Calculated properties

crystal & symmetry & functional & result \\
\hline
SrCaF$_{5}$ & P4/mmm, No. 123 & r²SCAN & Curie temperature T$_{C}$ 64 K; T$_{MF}$ 87 K; Curie-Weiss temperature θ$_{CW}$ 87 K; magnon bandwidth 80 meV \\
VFeZn$_{2}$ & I4/mmm, No. 139 & r²SCAN & Curie temperature T$_{C}$ 1000 K; T$_{MF}$ 1700 K; Curie-Weiss temperature θ$_{CW}$ -1530 K; magnon bandwidth 612 meV \\
BaCrF4 & I4/mcm & r²SCAN+U & Curie temperature T$_{C}$ 0.71 K; T$_{MF}$ 1.2 K; Curie-Weiss temperature θ$_{CW}$ 1.2 K; magnon bandwidth 0.36 meV; quadratic spin-wave dispersion coefficient 0.36 meV Å²; A$_{ex}$ 0.01 pJ/m \\
pyrochlore lead antimonate & - & r²SCAN & Curie temperature T$_{C}$ 37 K; T$_{MF}$ 67 K; Curie-Weiss temperature θ$_{CW}$ 67 K; magnon bandwidth 481 meV \\
Sr3RhRu2O9 & P-3m1 & r²SCAN & Curie temperature T$_{C}$ 490 K; T$_{MF}$ 740 K; magnon bandwidth 1250 meV \\
ZnCrO$_{3}$ & C2/c, No. 15 & r²SCAN+U & Curie temperature T$_{C}$ 94 K; T$_{MF}$ 154 K; Curie-Weiss temperature θ$_{CW}$ 152 K; magnon bandwidth 81 meV; quadratic spin-wave dispersion coefficient 66 meV Å²; A$_{ex}$ 1.0 pJ/m \\
Fr2K(CO3)2 & C2/m & r²SCAN & Curie temperature T$_{C}$ 14 K \\
LiMnF$_{4}$·H$_{2}$O & Pnma, No. 62 & r²SCAN+U & Curie temperature T$_{C}$ 33 K; T$_{MF}$ 69 K; Curie-Weiss temperature θ$_{CW}$ 69 K; magnon bandwidth 18 meV; quadratic spin-wave dispersion coefficient 9.1 meV Å²; A$_{ex}$ 0.16 pJ/m \\
Sr$_{2}$MnCrO$_{6}$ & P4/mmm, No. 123 & r²SCAN & Curie temperature T$_{C}$ 387 K; T$_{MF}$ 551 K; Curie-Weiss temperature θ$_{CW}$ -419 K; magnon bandwidth 254 meV \\
YSc$_{5}$Ga$_{3}$ & P6$_{3}$/mcm, No. 193 & r²SCAN & Curie temperature T$_{C}$ 159 K; T$_{MF}$ 237 K; Curie-Weiss temperature θ$_{CW}$ 237 K; magnon bandwidth 181 meV \\
YZrCo$_{4}$ & F-43m, No. 216 & r²SCAN & Curie temperature T$_{C}$ 449 K; T$_{MF}$ 786 K; Curie-Weiss temperature θ$_{CW}$ 786 K; magnon bandwidth 635 meV \\
Sc$_{5}$Au & C2/m, No. 12 & r²SCAN & Curie temperature T$_{C}$ 258 K; T$_{MF}$ 391 K; Curie-Weiss temperature θ$_{CW}$ 373 K; magnon bandwidth 527 meV \\
VP$_{4}$O$_{12}$ & C2/c, No. 15 & r²SCAN+U & Curie temperature T$_{C}$ 1.8 K; T$_{MF}$ 6.2 K; Curie-Weiss temperature θ$_{CW}$ 6.2 K; magnon bandwidth 6.5 meV; quadratic spin-wave dispersion coefficient 4.7 meV Å²; A$_{ex}$ 0.01 pJ/m \\
RbTl$_{2}$MnCl$_{6}$ & P2$_{1}$/c, No. 14 & r²SCAN+U+rVV10 & Curie temperature T$_{C}$ 11 K; T$_{MF}$ 16 K; Curie-Weiss temperature θ$_{CW}$ 16 K; magnon bandwidth 3.2 meV; quadratic spin-wave dispersion coefficient 14 meV Å²; A$_{ex}$ 0.08 pJ/m \\
Ba$_{2}$Ni$_{2}$ClF$_{7}$ & P2$_{1}$/m, No. 11 & r²SCAN+U & Curie temperature T$_{C}$ 72 K; T$_{MF}$ 153 K; Curie-Weiss temperature θ$_{CW}$ -156 K \\
Sr$_{2}$MnAsO$_{6}$ & I4/m, No. 87 & r²SCAN+U & Curie temperature T$_{C}$ 70 K; T$_{MF}$ 89 K; Curie-Weiss temperature θ$_{CW}$ 89 K; magnon bandwidth 20 meV; quadratic spin-wave dispersion coefficient 56 meV Å²; A$_{ex}$ 0.79 pJ/m \\
CrHfSnO$_{6}$ & P-31c, No. 163 & r²SCAN+U & Curie temperature T$_{C}$ 44 K; T$_{MF}$ 59 K; Curie-Weiss temperature θ$_{CW}$ 59 K; magnon bandwidth 29 meV; quadratic spin-wave dispersion coefficient 59 meV Å²; A$_{ex}$ 0.47 pJ/m \\
BaCa2VF8 & P2/m & r²SCAN+U & Curie temperature T$_{C}$ 0.12 K; T$_{MF}$ 0.81 K; Curie-Weiss temperature θ$_{CW}$ 0.81 K; magnon bandwidth 0.28 meV \\
BiMg2MnO6 & R3 & r²SCAN & Curie temperature T$_{C}$ 283 K; T$_{MF}$ 342 K; Curie-Weiss temperature θ$_{CW}$ 342 K; magnon bandwidth 120 meV; quadratic spin-wave dispersion coefficient 478 meV Å²; A$_{ex}$ 3.5 pJ/m \\
fresnoite-type Rb$_{2}$V$_{3}$O$_{8}$ & - & r²SCAN+U & Curie temperature T$_{C}$ 0.89 K; T$_{MF}$ 1.6 K; Curie-Weiss temperature θ$_{CW}$ 1.6 K; magnon bandwidth 1.7 meV; quadratic spin-wave dispersion coefficient 2.5 meV Å²; A$_{ex}$ 0.00 pJ/m \\
MgCr2Se4 & Fd-3m & r²SCAN & Curie temperature T$_{C}$ 146 K; T$_{MF}$ 262 K; Curie-Weiss temperature θ$_{CW}$ 262 K; magnon bandwidth 71 meV; quadratic spin-wave dispersion coefficient 60 meV Å²; A$_{ex}$ 0.94 pJ/m \\
BaCoRuO5 & P-1 & r²SCAN & Curie temperature T$_{C}$ 477 K; T$_{MF}$ 917 K; Curie-Weiss temperature θ$_{CW}$ -940 K; magnon bandwidth 230 meV \\
Ti$_{4}$Mn$_{3}$Co & P4/mmm, No. 123 & r²SCAN & Curie temperature T$_{C}$ 547 K; T$_{MF}$ 773 K; Curie-Weiss temperature θ$_{CW}$ 730 K \\